First-principles data

Formula & Space group & Functional & Result \\
\hline
Cs2TlTcCl6 & Fm-3m & r²SCAN+rVV10 & total spin moment 0.00 μB/formula unit \\
TiW & P4/mmm & PW91 & total spin moment 0.37 μB per formula unit \\